Simulation summary

1. NiMn2SnO6 (P1, triclinic): r2SCAN+U field gradient Vzz (Ni) -2.14 ×10²¹ V/m², field gradient's asymmetry (Ni) 0.59, quadrupole coupling size (Ni) 8.40 MHz, highest NQR line (Ni) 4.44 MHz, field gradient Vzz (Sn) 4.42 ×10²¹ V/m², field gradient's asymmetry (Sn) 0.84
2. ScInSe2 (R-3m, rhombohedral): r2SCAN+rVV10 shifted to the HSE06 gap refractive index at 589 nm (across c) 3.59, refractive index at 589 nm (along c) 4.17
3. GdAl22O34 (P-1, triclinic): r2SCAN elastic constant (C11) 352 GPa, elastic constant (C12) 132 GPa, elastic constant (C13) 68.2 GPa, elastic constant (C22) 365 GPa, elastic constant (C23) 78.5 GPa, elastic constant (C33) 263 GPa
4. LiNiPdSb (P4/nmm, tetragonal): anisotropic Eliashberg theory in r2SCAN superconducting temperature by anisotropic Eliashberg theory in r2SCAN 1.5 K